Co$_{8}$MnS$_{8}$ (space group #225) | r2SCAN | real relative permittivity (n² − k²) at 633 nm -2.2 | dielectric loss factor ε″ at 633 nm wavelength 19
CaCoPN (space group P4/nmm) | r2SCAN | absorptive part of the interband relative permittivity at 0.5 eV 6.7 | absorptive part of the interband relative permittivity at 0.75 eV 7.0 | absorptive part of the interband relative permittivity at 1 eV 7.2 | absorptive part of the interband relative permittivity at 1.25 eV 6.4 | absorptive part of the interband relative permittivity at 1.5 eV 4.3 | absorptive part of the interband relative permittivity at 2 eV 3.9
CaB2 (space group P6/mmm) | r2SCAN+rVV10 | E$_{f}$ -0.2 eV per atom
Sr2CaAg2Al7 (space group R-3m) | r2SCAN | plasma energy 4.55 eV | root-mean-square Fermi velocity 6.56 ×10⁵ m/s | resistivity–mean free path product (ρλ) 16.6 ×10⁻¹⁶ Ω m² | min. plasma freq. 3.74 eV | largest principal plasma frequency 4.91 eV | figure of merit ρλ along the optimal transport axis 14.7 ×10⁻¹⁶ Ω m²
Nb2CrPt9 (space group P4/mmm) | r2SCAN | elastic modulus c$_{11}$ 351 GPa | elastic modulus c$_{12}$ 202 GPa | elastic modulus c$_{13}$ 198 GPa | elastic modulus c$_{33}$ 343 GPa | elastic modulus c$_{44}$ 130 GPa | elastic modulus c$_{66}$ 135 GPa
F$_{2}$NP (space group #36) | r2SCAN+rVV10 | V$_{zz}$(P) -8.00 ×10²¹ V/m² | η$_{Q}$(P) 0.53 | V$_{zz}$(N) 6.40 ×10²¹ V/m² | η$_{Q}$(N) 0.14 | size of the N NMR quadrupolar coupling C$_{Q}$ 3.16 MHz | max. NQR freq. (N) 2.48 MHz
YbZr2F11 (space group Ibam) | r2SCAN | net spin moment 0.1 μB/atom
NiPS (space group #14) | r2SCAN | local magnetic moment on Ni 0.68 μB | local magnetic moment on P 0.04 μB | local magnetic moment on S 0.08 μB
Ba3CoO5 (space group I4/mcm) | r2SCAN+U | T$_{N}$ 12 K | mean-field transition temperature T$_{MF}$ 15 K | paramagnetic Curie temperature θ$_{p}$ 5.3 K | magnon band width 2.5 meV | largest spin-wave velocity 0.48 km/s
Ni$_{2}$ScY (space group #123) | r2SCAN | unscreened Drude plasma energy 5.87 eV | smallest principal Drude plasma energy ħω_p 5.81 eV | lowest plasmon energy 12.64 eV | −ε′/ε″ (633 nm) 0.13 | percentage of solar radiation absorbed by an opaque slab 41 % | visible transmittance T$_{vis}$ at a film thickness of 10 nm 40 %
ordered Ga$_{0.75}$Al$_{0.25}$N (space group #6), Ga$_{\mathrm{Al}}$, in the growth that favours it most | r2SCAN with HSE06 band edges | formation energy (charge 0, Fermi level at VBM) 0.06 eV
CPd$_{3}$ (space group #182) | TM | density of states within about 0.4 eV of the Fermi energy 0.429 states/eV per atom